{"compound": "NaCaAg4", "space_group": "#216", "method": "r²SCAN", "line resistivity at 8 nm linewidth and 300 K (square cross-section, r2SCAN) [μΩ cm]": 28.9}